DFT results

Q: What does r2SCAN+rVV10 give for a-As₃₀Sb₂₄Se₂₀Te₂₆ (remark: a learned potential made the glass)?
A: The vibrational entropy at 300 K is 5.46 k_B per atom and the zero-point vibrational energy (ZPVE) is 21.7 meV atom⁻¹.

Q: What does r²SCAN give for amorphous B₂₄Co₆₇Si₉ alloy (remark: a learned potential made the glass)?
A: The vibrational entropy at 300 K is 2.75 k_B per atom and the zero-point vibrational energy (ZPVE) is 54.6 meV atom⁻¹.

Q: What does r2SCAN+rVV10 give for amorphous Ge33Te49S18 (remark: a learned potential made the glass)?
A: The vibrational entropy at 300 K is 5.11 k_B per atom and the zero-point vibrational energy (ZPVE) is 26.1 meV atom⁻¹.

Q: What does r2SCAN+rVV10 give for a-La₀.₆Ga₀.₄O₁.₅ (remark: a learned potential made the glass)?
A: The vibrational entropy at 300 K is 2.91 k_B per atom and the zero-point vibrational energy (ZPVE) is 56.6 meV atom⁻¹.

Task: estimate the r2SCAN+rVV10 result for a-B₀.₄₅N₀.₂₉H₀.₂₆ (density 2.031 g/cm³) (remark: a learned potential made the glass).
Answer: vibrational entropy at 300 K 0.763 k_B per atom and zero-point vibrational energy (ZPVE) 179 meV atom⁻¹

Q: What does r²SCAN give for amorphous Al₂₂Mo₄₉Si₂₉ alloy (remark: a learned potential made the glass)?
A: The vibrational entropy at 300 K is 3.13 k_B per atom and the zero-point vibrational energy (ZPVE) is 45.1 meV atom⁻¹.

Task: estimate the r2SCAN+rVV10 result for a-Si₀.₇₆B₀.₂₄OxNy (N/(N+O) = 0.05) (remark: a learned potential made the glass).
Answer: vibrational entropy at 300 K 1.61 k_B per atom and zero-point vibrational energy (ZPVE) 111 meV atom⁻¹

Q: What does r2SCAN+rVV10 give for a-Ge₅Sb₂₇Se₆₈ (remark: a learned potential made the glass)?
A: The vibrational entropy at 300 K is 5.30 k_B per atom and the zero-point vibrational energy (ZPVE) is 23.1 meV atom⁻¹.

Task: estimate the r2SCAN+rVV10 result for amorphous Si50As20Te30 (remark: a learned potential made the glass).
Answer: vibrational entropy at 300 K 3.91 k_B per atom and zero-point vibrational energy (ZPVE) 40.7 meV atom⁻¹

Task: estimate the r2SCAN+rVV10 result for amorphous Sb47Ge23Te30 (remark: a learned potential made the glass).
Answer: vibrational entropy at 300 K 5.58 k_B per atom and zero-point vibrational energy (ZPVE) 20.3 meV atom⁻¹

Q: What does r2SCAN+rVV10 give for a-Zr₀.₇₇Al₀.₂₃OxNy (N/(N+O) = 0.28) (remark: a learned potential made the glass)?
A: The vibrational entropy at 300 K is 2.12 k_B per atom and the zero-point vibrational energy (ZPVE) is 73.2 meV atom⁻¹.

Task: estimate the r2SCAN+rVV10 result for a-Ge₃₈S₆₂ (remark: a learned potential made the glass).
Answer: vibrational entropy at 300 K 3.74 k_B per atom and zero-point vibrational energy (ZPVE) 40.9 meV atom⁻¹

Task: estimate the r2SCAN+rVV10 result for amorphous B76N24 at 2.393 g/cm³ (remark: a learned potential made the glass).
Answer: vibrational entropy at 300 K 0.873 k_B per atom and zero-point vibrational energy (ZPVE) 129 meV atom⁻¹

Task: estimate the r2SCAN+rVV10 result for amorphous Si75La25 oxide (remark: a learned potential made the glass).
Answer: vibrational entropy at 300 K 2.03 k_B per atom and zero-point vibrational energy (ZPVE) 92.6 meV atom⁻¹

Q: What does r²SCAN give for amorphous Co₈₃P₁₇ alloy (remark: a learned potential made the glass)?
A: The vibrational entropy at 300 K is 3.42 k_B per atom and the zero-point vibrational energy (ZPVE) is 39.7 meV atom⁻¹.

Q: What does r2SCAN+rVV10 give for a-Si₀.₈₉N₀.₁₁ (density 2.247 g/cm³) (remark: a learned potential made the glass)?
A: The vibrational entropy at 300 K is 2.32 k_B per atom and the zero-point vibrational energy (ZPVE) is 64.9 meV atom⁻¹.